Computed values

With r2SCAN+rVV10, we obtain for NaMg2AlS4 (Cm) a unit cell volume (Z = 2) of 279.2 Å³.
With PBE, we obtain for CoPt2NiSi4 (Pm) a unit cell volume (8 atoms) of 108.8 Å³ and a volume per atom of 13.60 Å³.
With r2SCAN, we obtain for VWRh6 (P4/mmm) a unit cell volume (Z = 1) of 110.2 Å³.
With PBEsol, we obtain for ZnCdSn6Te8 (I4/mmm) a unit cell volume of 944.2 Å³ and a number of atoms in the cell of 32.
Calculations on As5P3O12 (P1) with PBE+D3(BJ) yield a unit cell volume of 299.8 Å³ and a number of formula units Z of 1.
Calculations on ordered In0.8Ga0.2Sb (Imm2) with PBEsol yield a unit cell volume (20 atoms) of 661.4 Å³.
With HSE06, we obtain for cubic ZrW2O8 (P213) a unit cell volume (44 atoms) of 778.4 Å³.
With r2SCAN, we obtain for Fe3Ni3P2 (C2) a unit cell volume of 355.8 Å³ and a number of atoms in the cell of 32.
Calculations on GaBNSb (P3m1) with PBEsol yield a unit cell volume of 59.99 Å³ and a number of formula units Z of 1.
Calculations on Mn3Fe6Ni4Pd2 (P-1) with r2SCAN (remark: doubtful) yield a unit cell volume of 187.7 Å³ and a number of formula units Z of 1.
Calculations on AuInNI (C2) with PBE+D3(BJ) yield a unit cell volume of 392.3 Å³ and a number of atoms in the cell of 16.
With LAK, we obtain for B2AsP (P-4m2) a unit cell volume (4 atoms) of 51.59 Å³ and a volume per atom of 12.90 Å³.
Calculations on MgPd5S (P4/mmm) with r2SCAN yield a unit cell volume (Z = 1) of 106.6 Å³.
Calculations on wurtzite CuH with PBEsol yield a unit cell volume of 30.88 Å³ and a number of atoms in the cell of 4.
Calculations on K2PbSnBi2 (P3m1) with LAK yield a unit cell volume (Z = 1) of 251.3 Å³.
Calculations on Ca3Ir2Ge3 (Cmcm) with r2SCAN yield a unit cell volume of 661.1 Å³ and a number of formula units Z of 4.
Calculations on TaO2 (P63/mmc) with PBE+D3(BJ) yield a unit cell volume (6 atoms) of 74.78 Å³ and a volume per atom of 12.46 Å³.
With PET-MAD-S 1.6 (machine-learned potential), we obtain for In4GaBP3As3 (Cm) a unit cell volume (24 atoms) of 556.6 Å³.
Calculations on Sr3FeTeO7 (I4mm) with PBE yield a unit cell volume of 349.3 Å³ and a number of formula units Z of 2.
With r2SCAN+rVV10, we obtain for C12H14F3NO4SSn (P-1) a unit cell volume of 729.4 Å³, a number of atoms in the cell of 72 and a volume per atom of 10.13 Å³.
Calculations on Cs5LiSb2 (P63/mmc) with PBE yield a unit cell volume of 840.3 Å³ and a number of formula units Z of 2.
Calculations on HoWO4Br (P-1) with r2SCAN yield a unit cell volume of 247.5 Å³ and a number of formula units Z of 2.
Calculations on PtCuAgSb (F-43m) with SevenNet-0 (machine-learned potential) yield a unit cell volume (16 atoms) of 275.7 Å³.
With r2SCAN, we obtain for InSn2Te3 (C2/m) a unit cell volume (Z = 2) of 378.3 Å³ and a volume per atom of 31.52 Å³.
Calculations on YCu9Ga2 (I41/amd) with r2SCAN yield a unit cell volume of 652.8 Å³, a number of atoms in the cell of 48 and a volume per atom of 13.60 Å³.
With PET-OMAD-S (machine-learned potential), we obtain for TaMoN2 (P-6m2) a unit cell volume of 41.05 Å³, a number of formula units Z of 1 and a volume per atom of 10.26 Å³.
Calculations on Ba2HgSb2 (Cmc21) with PBEsol yield a unit cell volume (Z = 4) of 728.7 Å³.
With PBEsol, we obtain for Ba2ZrHfO6 (Fm-3m) a unit cell volume of 579.7 Å³ and a number of formula units Z of 4.
With r2SCAN+rVV10, we obtain for Ru2C (Pnnm) a unit cell volume of 67.50 Å³ and a number of atoms in the cell of 6.
Calculations on SrAl2S4 (I422) with r2SCAN yield a unit cell volume of 331.1 Å³ and a number of formula units Z of 2.
Calculations on Si5C4Ge (Imm2) with PBEsol yield a unit cell volume of 237.4 Å³, a number of formula units Z of 2 and a volume per atom of 11.87 Å³.
Calculations on MgFeRh4Al2 (P4/mmm) with MACE-MPA-0 (machine-learned potential) yield a unit cell volume (Z = 1) of 111.3 Å³.